* tetragonal InBi (001) grown on hexagonal V2AlC (0001): r²SCAN+rVV10 work per unit area to separate the interface into two free surfaces 2.54 J/m², shortest film–substrate distance 2.71 Å, contact potential difference -0.456 eV
* hexagonal CdSe (11-20) grown on monoclinic TaON (100): r²SCAN+rVV10 work per unit area to separate the interface into two free surfaces 0.815 J/m², shortest film–substrate distance 2.25 Å, interfacial dipole -0.426 eV
* tetragonal CuAl2 (211) grown on tetragonal Mo2N (001), fit 2: r²SCAN+rVV10 work per unit area to separate the interface into two free surfaces 2.77 J/m², shortest film–substrate distance 2.00 Å, contact potential difference 0.516 eV
* trigonal Ge3N4 (10-10) grown on tetragonal CdSnP2 (110): r²SCAN+rVV10 work per unit area to separate the interface into two free surfaces 2.08 J/m², shortest film–substrate distance 1.66 Å, interfacial dipole -0.49 eV